Calculated properties

monoclinic TiSrTlCl6 in Cc by r2SCAN+U+rVV10 -> formation enthalpy -2.04 eV per atom
monoclinic NpSm3N4 in P2/c by DFT-r2SCAN -> n(Sm 5d) per atom summed over filled states 1.6, samarium 5d band centre (filled states only, Fermi level at zero) -2.98 eV, n(Np 6d) per atom summed over filled states 1.8, neptunium 6d band centre (filled states only, Fermi level at zero) -3.45 eV, n(Np 5f) per atom summed over filled states 3.8, neptunium 5f band centre (filled states only, Fermi level at zero) -1.41 eV
L21 AlCo2Mn by DFT-r2SCAN -> near-Fermi-level density of states (DOS, window half-width ≈ 0.2 eV) 0.517 states/eV per atom, mean carrier speed at the Fermi energy 1.813 10⁵ m/s, near-EF spin polarization 46.34 %, maximum site-projected spin moment 2.772 Bohr magnetons
tetragonal GaFe2Ti5C5 in P4/mmm by DFT-PBEsol -> ρ_calc 5.85 g/cm³, E_hull (compound itself excluded from the hull) 35 meV atom⁻¹, electronic density of states at the Fermi level N(EF) 0.37 per eV per atom
rhombohedral AlGaF6 in R-3, H_i center by r2SCAN with HSE06 band edges -> ZPL energy for hole capture by the -1 charge state 6.55 eV, dFC (hole capture, initial charge state -1) 3.00 eV, mean phonon energy of the q → q + 1 hole-capture transition with q = -1 74 meV, Huang–Rhys factor S (lower bound, hole capture, q = -1) 40.4, classical barrier ΔEb for non-radiative hole capture in the -1 charge state 1.05 eV, PL band maximum ħω_max for radiative capture of a VBM hole in charge state -1 3.54 eV
monoclinic Sn3Ag2Te4 in C2/m by r2SCAN+rVV10 -> effective electron mass at 13° to the a* axis 0.18 m0, effective electron mass m*e (⊥ to that direction) 0.12 m0
CsGaTe2 in P42/m by DFT (LDA) -> polycrystalline longitudinal sound velocity 2.100 km s⁻¹, polycrystalline shear wave velocity 1.026 km s⁻¹, Debye temperature (elastic) 94.95 K
orthorhombic K2S3 in Cmc2_1, +0.8% [100] uniaxial strain by GW (G0W0 from r2SCAN) -> calculated band gap 3.22 eV
Cu5Al2Si in I4/mmm by DFT-r2SCAN -> formation enthalpy -0.09 eV per atom
ZrPtZnIn in F-43m by DFT-r2SCAN -> ρ_calc 10.83 g/cm³, average nearest-neighbour interatomic distance 2.854 Å, lattice parameter a 6.590 Å, mean distance between the platinum site and the 8 closest atoms 2.854 Å
orthorhombic HgAg2SiS4 in Pmn2_1, Hg_Ag center, optimal growth conditions for forming the defect by r2SCAN with HSE06 band edges -> E_f(q = +1, EF = E_VBM) -0.62 eV, E_f(q = 0, EF = E_VBM) 1.02 eV, E_f(q = -1, EF = E_VBM) 2.66 eV
orthorhombic NbOF3 in Cmcm, Cl_O center, optimal growth conditions for forming the defect by r2SCAN+rVV10 with HSE06 band edges (remark: further charges may be stable) -> E_f(q = +1, EF = E_VBM) -2.27 eV
Zr2GaAl2 in Fdd2 by DFT-r2SCAN -> imaginary part of the interband dielectric function at 3 eV 16, imaginary part of the interband dielectric function at 5 eV 12
Ba3Mg2As4 in C2/m, at 300 K by r2SCAN+rVV10 -> median mean free path of heat-carrying phonons 23 nm, κ-weighted median phonon speed 2.0 km s⁻¹, median τ of heat-carrying phonons 11 ps
orthorhombic Cd2GeP4 in Pnma by DFT-r2SCAN -> n(Cd 4d) per atom summed over filled states 10, band center ε_4d − E_VBM of occupied Cd states -8.95 eV, n(Ge 4s) per atom summed over filled states 1.3, band center ε_4s − E_VBM of occupied Ge states -9.99 eV, n(Ge 4p) per atom summed over filled states 2.4, n(P 3p) per atom summed over filled states 3.9
MnGaF5 in C2/c by r2SCAN+U -> high-frequency edge of the phonon DOS 679 cm⁻¹, frequency of the highest longitudinal optical (LO) mode at the Γ point 679 cm⁻¹, DOS-weighted average phonon frequency ωav 274 cm⁻¹, first-moment Debye temperature 526 K, largest phonon band gap 0 cm⁻¹, phonon zero-point energy EZP 51.0 meV atom⁻¹
cubic AlPtPdMn in F-43m by DFT-r2SCAN -> plasma frequency 4.82 eV, RMS Fermi velocity 6.23 ×10⁵ m/s, ρ·λ 13.7 ×10⁻¹⁶ Ω m²
orthorhombic ZnBeSe2 in Pmc2_1, (010) surface, d_slab = 19.8 Å by r2SCAN+D3(BJ) -> CBM depth below vacuum 2.87 eV
La2Rh12Si7 in P-6 by DFT-r2SCAN -> orbital-resolved DOS at EF for La 5d (eV⁻¹ per La atom) 0.27, orbital-resolved DOS at EF for La 4f (eV⁻¹ per La atom) 0.033, orbital-resolved DOS at EF for Rh 4d (eV⁻¹ per Rh atom) 0.36, orbital-resolved DOS at EF for Si 3p (eV⁻¹ per Si atom) 0.18
RuAl0.5Hf0.5 in Pm-3m, randomly substituted solid solution by DFT-r2SCAN -> mixing energy -8.9 meV atom⁻¹, interaction parameter of mixing Ω_mix -0.071 eV per shared site, ρ_calc 11.21 g/cm³, excess volume over the linear Vegard interpolation between end members 0.8 %
orthorhombic TiBaO3 in C222_1, Sm_Ba center, Wyckoff 8c, x = 0.01, y = 0.33, z = 0.1 by DFT-HSE06 (remark: further charges may be stable; 4f levels left out) -> donor level (+/0) above Ev 3.47 eV, donor level (+/0) below Ec 0.14 eV
orthorhombic TaNpCsO6 in Imma by r2SCAN shifted to the HSE06 gap -> n (E ∥ a, λ = 589 nm) 2.15, refractive index along the b axis at 589 nm 2.13, refractive index n in the crystallographic c direction at λ = 589 nm 2.12
orthorhombic FeBaF4 in Cmc2_1 by r2SCAN+U -> single-crystal elastic constant C44 20.9 GPa, single-crystal elastic constant C55 29.5 GPa, single-crystal elastic constant C66 26.0 GPa
tetragonal Bi2MgO6 in P4_2/mnm, +1.5% [110] uniaxial strain by SevenNet-l3i5 (machine-learned potential) -> mean atomic volume 13.6 A^3/atom